Crystal; Space group; Theory; Bulk modulus K [GPa]
GaCu8; I4/mmm, No. 139; r2SCAN; 157
PdTi3C2; P63/mmc, No. 194; r2SCAN; 198
In6IrSb2; P-62m, No. 189; r2SCAN+rVV10; 66
La3KCs2TeSe5; Cm, No. 8; PET-MAD-S 1.6 (machine-learned potential); 32
TiV2CN2; P-3m1; PET-OMAD-S (machine-learned potential); 270
Ta2TlS4; Imm2, No. 44; r2SCAN+rVV10; 62
PtPr; Cmcm, No. 63; r2SCAN; 97
GaZn3Au4Ba2; P-4m2, No. 115; r2SCAN; 66
Al2In3P3N2; R3m, No. 160; PBEsol; 89
InGeSe3; R-3, No. 148; r2SCAN+rVV10; 32
ordered Mg0.5Zn0.5S; Pmc21, No. 26; r2SCAN; 68
Fe4Co5; I4/mmm; r2SCAN; 196
EuGeS3; P-1, No. 2; r2SCAN+rVV10; 35
InGaN2; I-42d; r2SCAN+rVV10; 170
ordered RbBr0.2Cl0.8; C2/m, No. 12; r2SCAN+rVV10; 18
HfNb2Si2; P4/mbm; r2SCAN; 188
platinum silicide; P63/mmc, No. 194; PET-OMat-S (machine-learned potential); 170
AlZnPd6; P4/mmm, No. 123; r2SCAN; 176
Al3Cu2NiHf2Sc; Amm2, No. 38; r2SCAN; 133
RhCoMnSb; F-43m, No. 216; r2SCAN; 173
Ga4BAs5; I-4m2, No. 119; GFN1-xTB (tight binding); 70
Pt5InSn; P4/mmm; r2SCAN; 191
Sn3Sr9N2; P-3m1, No. 164; r2SCAN; 34
Ga4Fe; Im-3m, No. 229; r2SCAN; 89